At the HSE06 level, the Zr_Si-Oᵢ associate in α-quartz SiO₂ (P3₂21) shows an ε(2+/+) − Ev of 0.91 eV, an Ec − ε(2+/+) of 6.87 eV, an ε(+/0) − Ev of 1.59 eV, an Ec − ε(+/0) of 6.19 eV, an ε(0/−) − Ev of 3.69 eV and an Ec − ε(0/−) of 4.09 eV.
At the r²SCAN level, the Sc_Al-Sc_Al associate in w-AlN shows an ε(0/−) − Ev of 4.63 eV.
At the r²SCAN with HSE06 band edges level, Ni_Cu in Cu₂BeSiSe₄ (I4̄2m) (remark: further charges may be stable) shows an ε(0/−) − Ev of 1.47 eV and an Ec − ε(0/−) of 0.23 eV.
At the HSE06 level, Oᵢ in Bi₂Si₂O₇ (C2/m) shows an ε(+/0) − Ev of 0.14 eV, an Ec − ε(+/0) of 3.34 eV, an ε(0/2−) − Ev of 1.36 eV and an Ec − ε(0/2−) of 2.12 eV.
According to HSE06, v_O in rutile GeO₂ (P4₂/mnm) has an ε(2+/0) − Ev of 2.63 eV and an Ec − ε(2+/0) of 1.11 eV.
At the r²SCAN with HSE06 band edges level, Hᵢ in zinc beryllium selenide Zn₃BeSe₄ (I4̄2m) shows an ε(+/−) − Ev of 1.51 eV and an Ec − ε(+/−) of 1.47 eV.
At the HSE06 level, v_Ta in tantalum ruthenium arsenide TaRuAs (F4̄3m) shows an ε(2−/3−) − Ev of 1.10 eV and an Ec − ε(2−/3−) of 0.23 eV.
At the r²SCAN+rVV10 with HSE06 band edges level, N_S in Ac₃Si₂S₈I (C2/c) (crystallographic site 8f, atomic coordinates (0.15, 0.1, 0.85)) (remark: further charges may be stable) shows an ε(0/−) − Ev of 0.81 eV and an Ec − ε(0/−) of 3.19 eV.
At the HSE06 level, the C_Al-C_Al associate in corundum (Al₂O₃) shows an ε(4+/3+) − Ev of 0.06 eV, an Ec − ε(4+/3+) of 8.05 eV, an ε(3+/2+) − Ev of 0.25 eV and an Ec − ε(3+/2+) of 7.86 eV.
At the r²SCAN with HSE06 band edges level, Taᵢ in monoclinic HfO₂ shows an ε(2+/+) − Ev of 4.10 eV, an Ec − ε(2+/+) of 1.59 eV, an ε(+/0) − Ev of 4.39 eV, an Ec − ε(+/0) of 1.30 eV, an ε(0/−) − Ev of 4.89 eV and an Ec − ε(0/−) of 0.79 eV.
At the PBE0 level, N_O in A-La₂O₃ (remark: the host may rearrange around N_O(+5); N_O(+5) may not be converged; N_O(+4) may not be converged) shows an ε(5+/4+) − Ev of 1.44 eV.
At the r²SCAN+rVV10 with HSE06 band edges level, v_Sb in ordered GaSb₀.₇₅As₀.₂₅ (I4̄2m) (4d site at (0, 0.5, 0.25)) shows an ε(+/−) − Ev of 0.20 eV and an Ec − ε(+/−) of 0.67 eV.
At the HSE06 level, the Ge_C-Si_C associate in diamond (C) shows an ε(+/0) − Ev of 0.48 eV and an Ec − ε(+/0) of 4.83 eV.
According to r²SCAN+rVV10 with HSE06 band edges, Hᵢ in magnesium mercury sulfide MgHg₂S₃ (Cmc2₁) has an ε(+/0) − Ev of 1.74 eV and an Ec − ε(+/0) of 0.01 eV.
According to r²SCAN, the Ga_Zn-Hᵢ associate in B4 ZnO (remark: at or just beyond a band edge in HSE06) has an ε(2+/0) − Ev of 1.62 eV.
According to HSE06, v_Se in silver copper aluminum selenide AgCuAl₂Se₄ (I4̄2m) has an ε(2+/0) − Ev of 0.31 eV, an Ec − ε(2+/0) of 1.44 eV, an ε(0/−) − Ev of 1.12 eV and an Ec − ε(0/−) of 0.62 eV.
At the r²SCAN with HSE06 band edges level, S_Zn in Zn₄P₆N₁₂S (I4̄3m) shows an ε(0/−) − Ev of 2.34 eV, an Ec − ε(0/−) of 3.49 eV, an ε(−/2−) − Ev of 2.92 eV and an Ec − ε(−/2−) of 2.91 eV.
According to DD-RSH-CAM, In_Cd in Ag₂CdSnSe₂S₂ (Fmm2) has an ε(+/0) − Ev of 1.20 eV and an Ec − ε(+/0) of 0.01 eV.
According to HSE06, As on Si's site next to a vacancy of Si in zinc-blende SiGe (F-43m) (an ordered alloy) (remark: As_Si–v_Si(+1) can rearrange into a lower defect; at or just beyond a band edge in HSE06) has an ε(2+/+) − Ev of -0.10 eV and an Ec − ε(2+/+) of 1.19 eV.
At the r²SCAN level, Be on Ga's site next to a vacancy of Ga in CuAu-I ordered InGaAs2 (P-4m2) (an ordered alloy) (remark: Be_Ga–v_Ga can rearrange into a lower defect) shows an ε(2−/3−) − Ev of 0.38 eV.
At the HSE06 level, Co_U in potassium uranium oxide K₂UO₄ (I4/mmm) shows an ε(2+/+) − Ev of 0.34 eV, an Ec − ε(2+/+) of 3.58 eV, an ε(+/2−) − Ev of 1.38 eV, an Ec − ε(+/2−) of 2.54 eV, an ε(2−/3−) − Ev of 2.27 eV and an Ec − ε(2−/3−) of 1.64 eV.
At the r²SCAN+rVV10 with HSE06 band edges level, v_Sc in scandium indium zirconium selenide Sc₃In₃ZrSe₈ (R3̄m) (remark: further charges may be stable) shows an ε(0/−) − Ev of 0.00 eV, an Ec − ε(0/−) of 0.29 eV, an ε(−/2−) − Ev of 0.01 eV, an Ec − ε(−/2−) of 0.28 eV, an ε(2−/3−) − Ev of 0.03 eV and an Ec − ε(2−/3−) of 0.26 eV.
According to HSE06, Naᵢ in diamond cubic Si has an ε(+/0) − Ev of 1.12 eV and an Ec − ε(+/0) of 0.03 eV. When Si (Fd-3m) is measured, the defect level below the conduction band is 0.032 eV (for Na, donor, interstitial, implanted, annealed 670 C) and the defect level below the conduction band is 0.032 eV (for Na, donor, interstitial, implanted, annealed 720 C).
According to HSE06, Oᵢ in Tm₄O₄(BO₃)Cl (P2₁/c) (remark: further charges may be stable; 4f levels left out) has an ε(+/0) − Ev of 0.16 eV, an Ec − ε(+/0) of 6.38 eV, an ε(0/2−) − Ev of 2.63 eV and an Ec − ε(0/2−) of 3.90 eV.